Simulation summary

[DFT (r2SCAN)] α-FeSi2/AlAs(001): interfacial energy = 2.41 J m⁻²
[DFT (r2SCAN)] PtTe2/O-terminated diamond(111): interfacial energy = -0.61 J m⁻²
[DFT (r2SCAN)] TaB2 on AlGaN2(000-1): interfacial energy = -0.15 J m⁻²
[DFT (r2SCAN)] TaPd3 on Si(111): interfacial energy = -0.06 J m⁻²
[DFT (r2SCAN)] Au2Pb on AlN(0001): interfacial energy = 1.41 J m⁻²
[DFT (r2SCAN)] Ni5Ga3/Ga2AsP(001): interfacial energy = 0.53 J m⁻²
[DFT (r2SCAN)] ZrN/α-Ga2O3(0001): interfacial energy = -1.97 J m⁻²
[DFT (r2SCAN)] ScSb on ZnTe(110): interfacial energy = -0.25 J m⁻²
[DFT (r2SCAN)] NiAl/N-terminated diamond(001): interfacial energy = 2.74 J m⁻²
[DFT (r2SCAN)] ZrVSi/InAlAs2(001): interfacial energy = -0.58 J m⁻²
[DFT (r2SCAN)] Ta5As4 on ZnO(10-10): interfacial energy = 0.05 J m⁻²
[DFT (r2SCAN)] Sr/BeTe(110): interfacial energy = -2.32 J m⁻²
[DFT (r2SCAN)] RhSi/Si(111), with P segregation: interfacial energy = 0.85 J m⁻²
[DFT (r2SCAN)] Ir2Si/Si(001), with In segregation: interfacial energy = 0.07 J m⁻²
[DFT (r2SCAN)] Ti5Si3 on CdTe(001): interfacial energy = 0.67 J m⁻²
[DFT (r2SCAN)] PdGa5/CdSe(10-10): interfacial energy = 0.36 J m⁻²
[DFT (r2SCAN)] Cr3Si on Si(111), with segregated P: interfacial energy = 1.23 J m⁻²
[DFT (r2SCAN)] TaPd3 on CdS(10-10): interfacial energy = 0.98 J m⁻²
[DFT (r2SCAN)] PtSn/InGaP2(001): interfacial energy = 0.79 J m⁻²
[DFT (r2SCAN)] HfSi/AlAs(001): interfacial energy = 1.17 J m⁻²
[DFT (r2SCAN)] Ru/Ga2AsP(110): interfacial energy = 1.34 J m⁻²
[DFT (r2SCAN)] La/InAlAs2(110): interfacial energy = -3.42 J m⁻²
[DFT (r2SCAN)] TiSb2/GaAs(110): interfacial energy = 0.98 J m⁻²
[DFT (r2SCAN)] TiIr3 on β-Ga2O3(100): interfacial energy = 1.35 J m⁻²